| Compound | Symmetry | Method | Result |
|---|---|---|---|
| Sr3AlAs3 | Cmce | r2SCAN+rVV10 | magnetic moment 0.00 μB/formula unit |
| CsPaTe2 | R-3m | r2SCAN+rVV10 | magnetic moment 0.00 μB per formula unit |
| tetragonal Co<sub>2</sub>RhAl<sub>3</sub> | P4/mmm | DFT (PBEsol) | net magnetic moment 0.00 μB per formula unit |
| rhombohedral MnZrSe<sub>3</sub> | R3c | r2SCAN+rVV10 | total magnetic moment 0.00 μB/formula unit |